Q: What does r²SCAN give for Ag1 Pt1 (P-6m2)?
A: The calculated Eg is 0.00 eV.

Task: estimate the r²SCAN result for Al1 As1 Cu1 O1 (P4/nmm).
Answer: intraband plasma frequency 5.10 eV, root-mean-square Fermi velocity 8.47 ×10⁵ m/s, ρλ 17.0 ×10⁻¹⁶ Ω m², lowest plasma frequency ωp 1.06 eV, largest principal value of ωp 6.21 eV and ρλ product along the best axis 11.6 ×10⁻¹⁶ Ω m²

Q: What does optB88-vdW give for wurtzite cadmium(II) sulfide (P6₃mc) (+3% uniaxial strain along [0001])?
A: The strain energy is 4.255 meV per atom and the uniaxial stress (+ tensile, − compressive) is 1.916 GPa.

Q: What does r2SCAN+rVV10 give for RbPaSeS2 (P4/mmm)?
A: The 4p orbital population per Rb atom (occupied states) is 6.0, the band center ε_4p − E_VBM of occupied Rb states is -10.39 eV, the 6d orbital population per Pa atom (occupied states) is 2.8, the 5f orbital population per Pa atom (occupied states) is 1.7, the band center ε_5f − E_VBM of occupied Pa states is -1.65 eV and the 4p orbital population per Se atom (occupied states) is 4.5.